DFT results

At the HSE03 level, SrPd2Al (Pmmn) shows a density of states within about 0.2 eV of the Fermi level of 0.287 states/eV per atom. At the r2SCAN+rVV10 level, WFe3Si2 (P4/mmm) (at 6 GPa) shows a density of states within about 0.2 eV of the Fermi level of 0.393 states/eV per atom.